Q: What does DFT (r2SCAN) give for SrBiO2Br (space group Cmcm)?
A: The energy above hull is 0.0 meV/atom, the cohesive energy is 4.36 eV/atom, the density is 6.38 g/cm³ and the formation energy with spin-orbit coupling is -2.058 eV/atom.

Task: estimate the r²SCAN+rVV10 result for Rb3Tm2BiTe6 (space group C2/m) (remark: 4f levels left out).
Answer: energy above hull 1 meV/atom and density 5.92 g/cm³

Q: What does r²SCAN+U give for Rb2BiCo3F12 (space group C2/m)?
A: The energy above hull is 48 meV/atom, the density is 4.56 g/cm³ and the formation energy with spin-orbit coupling is -2.489 eV/atom.

Task: estimate the r²SCAN+rVV10 result for C13H18N2O4 (space group P-1).
Answer: energy above hull 209 meV/atom, cohesive energy 4.67 eV/atom and density 1.42 g/cm³

Task: estimate the DFT (r2SCAN) result for SrBe6ON4 (space group C2/c).
Answer: energy above hull 0.0 meV/atom, cohesive energy 5.40 eV/atom and density 3.57 g/cm³

Q: What does r²SCAN+U give for CaFeV(P2O7)2 (space group P1)?
A: The energy above hull is 18 meV/atom and the density is 3.12 g/cm³.

Task: estimate the r²SCAN+rVV10 result for PtPuBr6 (space group C2/m).
Answer: energy above hull 88 meV/atom, cohesive energy 3.38 eV/atom, density 6.12 g/cm³ and formation energy with spin-orbit coupling -1.036 eV/atom

Task: estimate the r²SCAN+rVV10 result for TlAsCl4 (space group P2_1/c).
Answer: energy above hull 33 meV/atom, cohesive energy 2.76 eV/atom, density 4.07 g/cm³ and formation energy with spin-orbit coupling -0.951 eV/atom

Task: estimate the r²SCAN+rVV10 result for SrSe2 (space group C2/c).
Answer: energy above hull 33 meV/atom, cohesive energy 4.01 eV/atom and density 4.72 g/cm³

Q: What does r²SCAN+U+rVV10 give for Cs6ZnCoO5 (space group Cm)?
A: The energy above hull is 8 meV/atom and the density is 5.15 g/cm³.

Q: What does r²SCAN+rVV10 give for C4H8AgNO4S2 (space group P2_1/c)?
A: The energy above hull is 403 meV/atom, the cohesive energy is 4.03 eV/atom and the density is 2.53 g/cm³.

Task: estimate the r²SCAN+rVV10 result for GaPBr (space group R-3m).
Answer: energy above hull 27 meV/atom, cohesive energy 3.29 eV/atom and density 4.03 g/cm³

Q: What does DFT (r2SCAN) give for CaEu2B10O19 (space group C2)?
A: The energy above hull is 3 meV/atom, the cohesive energy is 6.62 eV/atom and the density is 3.93 g/cm³.

Task: estimate the r²SCAN+U result for CsVP2O7 (space group P2_1/c).
Answer: energy above hull 0.0 meV/atom and density 3.78 g/cm³

Q: What does r²SCAN+U give for hexagonal MnScO3?
A: The energy above hull is 0.0 meV/atom and the density is 4.47 g/cm³.
When it is measured, the density is 4.48 g/cm³ (hexagonal, LuMnO3 type, X-ray).

Q: What does r²SCAN+rVV10 give for Na2ThSnSe4 (space group P2/m)?
A: The energy above hull is 32 meV/atom, the cohesive energy is 4.27 eV/atom, the density is 5.47 g/cm³ and the formation energy with spin-orbit coupling is -1.404 eV/atom.

Q: What does r²SCAN+rVV10 give for C6H13FO5 (space group P2_1)?
A: The energy above hull is 197 meV/atom, the cohesive energy is 4.28 eV/atom and the density is 1.64 g/cm³.

Task: estimate the DFT (r2SCAN) result for Na2YTiS4 (space group P2/m).
Answer: energy above hull 46 meV/atom, cohesive energy 4.67 eV/atom and density 3.11 g/cm³

Q: What does r²SCAN+rVV10 give for Ag2MoO2F4 (space group C2/m)?
A: The energy above hull is 109 meV/atom, the cohesive energy is 4.18 eV/atom and the density is 5.89 g/cm³.

Task: estimate the r²SCAN+rVV10 result for Fr2NaEuCl6 (space group Fm-3m).
Answer: energy above hull 0.0 meV/atom, density 4.42 g/cm³ and formation energy with spin-orbit coupling -2.364 eV/atom

Q: What does DFT (r2SCAN) give for Al2SiO4F2 (space group Pnma)?
A: The energy above hull is 0.0 meV/atom, the cohesive energy is 6.20 eV/atom and the density is 3.56 g/cm³.
In the lab, it shows a density of 3.5 g/cm³ (topaz, natural mineral, specific gravity).

Q: What does DFT (r2SCAN) give for Mg2ZrSnO6 (space group R3)?
A: The energy above hull is 35 meV/atom, the cohesive energy is 5.79 eV/atom, the density is 5.20 g/cm³ and the formation energy with spin-orbit coupling is -2.843 eV/atom.

Task: estimate the r²SCAN+rVV10 result for RbY2InS4 (space group P-6m2).
Answer: energy above hull 34 meV/atom, cohesive energy 4.96 eV/atom and density 4.03 g/cm³

Q: What does r²SCAN+rVV10 give for CsTlGeO2Se (space group P-1)?
A: The energy above hull is 85 meV/atom, the cohesive energy is 3.95 eV/atom, the density is 5.78 g/cm³ and the formation energy with spin-orbit coupling is -1.333 eV/atom.

Q: What does DFT (r2SCAN) give for Hg2ZnS3 (space group P3m1)?
A: The energy above hull is 55 meV/atom, the cohesive energy is 2.31 eV/atom, the density is 6.56 g/cm³ and the formation energy with spin-orbit coupling is -0.444 eV/atom.

Q: What does r²SCAN+rVV10 give for MnThTe3 (space group Cmcm)?
A: The energy above hull is 0.0 meV/atom, the cohesive energy is 4.57 eV/atom, the density is 7.57 g/cm³ and the formation energy with spin-orbit coupling is -1.093 eV/atom.

Q: What does r²SCAN+rVV10 give for Tl2SrZrSe4 (space group P2/m)?
A: The energy above hull is 55 meV/atom, the cohesive energy is 4.26 eV/atom, the density is 6.56 g/cm³ and the formation energy with spin-orbit coupling is -1.293 eV/atom.

Task: estimate the DFT (r2SCAN) result for BaCoS2 (space group P-1).
Answer: energy above hull 53 meV/atom, cohesive energy 4.58 eV/atom and density 4.68 g/cm³

Q: What does r²SCAN+U give for PbFeO(BO3) (space group Pnma)?
A: The energy above hull is 0.0 meV/atom, the density is 6.31 g/cm³ and the formation energy with spin-orbit coupling is -1.947 eV/atom.

Task: estimate the r²SCAN+U+rVV10 result for KTi2Cl6 (space group C2/m).
Answer: energy above hull 7 meV/atom and density 2.38 g/cm³

Q: What does DFT (r2SCAN) give for Hg2TeO5 (space group Pna2_1)?
A: The energy above hull is 10 meV/atom, the cohesive energy is 2.92 eV/atom, the density is 9.25 g/cm³ and the formation energy with spin-orbit coupling is -0.729 eV/atom.

Q: What does r²SCAN+rVV10 give for Rb2ZrTe3 (space group P2_1/c)?
A: The energy above hull is 0.0 meV/atom, the cohesive energy is 3.75 eV/atom, the density is 4.70 g/cm³ and the formation energy with spin-orbit coupling is -1.216 eV/atom.